DFT results

Calculations on CrGaF6 (space group #149) with r2SCAN+U yield an energy above competing phases of 24 meV/atom.
Calculations on Bi2CdS4 (space group R-3m) with r2SCAN+D4 yield an energy above competing phases of 32 meV/atom.
With r2SCANh, we obtain for Sm4Ba3O9 (space group #146) an energy above competing phases of 28 meV/atom.
Calculations on NbTaHf10Si20As4 (space group #2) with r²SCAN yield an energy above competing phases of 25 meV/atom.
With r²SCAN, we obtain for Pt4Ir2OsNi2Co (space group #123) an energy above competing phases of 29 meV/atom.
With r²SCAN, we obtain for TiSrO3 (space group #161) an energy above competing phases of -47 meV/atom.
Calculations on CsSeS (space group #2) with r2SCAN+rVV10 yield an energy above competing phases of 41 meV/atom.
Calculations on AlSc7O12 (space group #148) with HSE yield an energy above competing phases of 2 meV/atom.
Calculations on WTiZnLiO6 (space group #146) with r2SCAN+rVV10 yield an energy above competing phases of 73 meV/atom and a states at Fermi level of 0.29 per eV per atom.
Calculations on Ga7Ag16TlB8O32 (space group #82) with r2SCANh yield an energy above competing phases of 114 meV/atom.
Calculations on SrAuO2 (space group C2/m) with PBE0 (remark: with spin-orbit coupling) yield an energy above competing phases of 52 meV/atom.
With r²SCAN, we obtain for SrCuBi (space group P63/mmc) (remark: with spin-orbit coupling) an energy above competing phases of 52 meV/atom.
Calculations on Al4Nb4Si7C14 (space group #156) with r²SCAN yield an energy above competing phases of 52 meV/atom.
With r2SCAN+rVV10, we obtain for ThSrP2 (space group #166) an energy above competing phases of -101 meV/atom.
With r²SCAN, we obtain for NiAlGe2 (space group P-3m1) an energy above competing phases of 23 meV/atom.
Calculations on SnNi2Hf2 (space group #136) with r²SCAN (remark: with spin-orbit coupling) yield an energy above competing phases of 31 meV/atom.
With r²SCAN, we obtain for IrRu7B16 (space group #25) an energy above competing phases of 9 meV/atom and a cohesive energy of 6.55 eV/atom.
Calculations on double perovskite MnNiBi2O6 (space group #14) with r²SCAN (remark: with spin-orbit coupling) yield an energy above competing phases of 41 meV/atom.
Calculations on BaBe5P4 (space group I-4m2) with r²SCAN yield an energy above competing phases of 14 meV/atom.